First-principles data

With diffusion Monte Carlo on cohesion (with LDA's fixed nodes), we obtain for KF in Fm-3m a DMC atomization energy per atom of 3.80 eV atom⁻¹. In experiments on it, the cohesive energy is 731 kJ/mol (heats of formation). With diffusion Monte Carlo on cohesion (with LDA's fixed nodes), we obtain for K2NiF4-type Ba2ZrS4 a DMC atomization energy per atom of 5.32 eV atom⁻¹.